When hcp zinc [P63/mmc, hexagonal] is calculated with r2SCAN+rVV10, the conventional cell volume (2 atoms) is 28.41 Å³ and the volume per atom is 14.20 Å³. We ran r2SCAN+rVV10 on Cs2NaAlAs2 [Ibam] and found that its conventional cell volume (24 atoms) is 730.8 Å³ and its volume per atom is 30.45 Å³. We ran PET-MAD-S 1.6 (machine-learned potential) on Sn [Cmcm] and found that its conventional cell volume is 921.3 Å³ and its number of atoms in the cell is 24. We ran r2SCAN meta-GGA on ZnCaO2 [P3121, trigonal] and found that its conventional cell volume is 164.9 Å³ and its number of atoms in the cell is 12. When beta-KP2BiSe6 is calculated with PET-OMat-S (machine-learned potential), the conventional cell volume (20 atoms) is 585.0 Å³. We ran r2SCAN+D3(BJ) on arsenic sulfoiodide [Pnma, orthorhombic] and found that its conventional cell volume (12 atoms) is 329.3 Å³. We ran r2SCAN+SOC on Mo2VTi2 [R-3m, rhombohedral] and found that its conventional cell volume (hexagonal axes) is 230.8 Å³ and its number of formula units Z is 3. We ran r2SCAN meta-GGA on molybdenum tetraboride [Immm, orthorhombic] and found that its conventional cell volume is 84.91 Å³ and its number of atoms in the cell is 10. We ran DFT-LDA on V2TiHf2Se10 [P-3m1, trigonal] and found that its conventional cell volume (Z = 1) is 304.5 Å³. We ran r2SCAN meta-GGA on Os3RbCs2O12 [R-3m, rhombohedral] and found that its conventional cell volume (hexagonal axes, 54 atoms) is 869.4 Å³. When MoTi3 [Cmmm, orthorhombic] is calculated with r2SCAN+D3(BJ)-ATM, the conventional cell volume (16 atoms) is 260.1 Å³ and the volume per atom is 16.25 Å³. We ran DFT (PBEsol) on Ga3AlRb4Si2Ge2 [Imm2, orthorhombic] and found that its conventional cell volume is 701.8 Å³ and its number of formula units Z is 2. We ran PET-OMat-S (machine-learned potential) on Pt [Fm-3m] and found that its conventional cell volume is 62.51 Å³ and its number of atoms in the cell is 4. When C4H9As7 [P21/m] is calculated with rVV10, the conventional cell volume (40 atoms) is 630.3 Å³. When AgW2 [Fmmm, orthorhombic] is calculated with PET-OMAD-S (machine-learned potential), the conventional cell volume (12 atoms) is 191.7 Å³ and the volume per atom is 15.97 Å³. When cubic antiperovskite PbSr3O is calculated with MACE-MPA-0 (machine-learned potential), the conventional cell volume (Z = 1) is 139.8 Å³.